DFT results

formula & symmetry & functional & unit cell volume [Å³] & number of formula units Z & volume per atom [Å³] \\
\hline
Ru2Pd2Si3Ge & Pm & DFT (PBE) & 116.4 & 1 & 14.55 \\